| crystal | symmetry | method | remark | ω_max(Γ) [cm^-1] |
|---|---|---|---|---|
| orthorhombic Al₂VO₈P | No. 38 | r2SCAN | without LO-TO splitting | 1137 |